Simulation summary

plumbous iodide in P4/nmm, #129 | rev-vdW-DF2 | total spin moment per formula unit 0.00 μB
Sc3CoNi2 in P4/mmm | HSE06 | total spin moment per formula unit 1.51 μB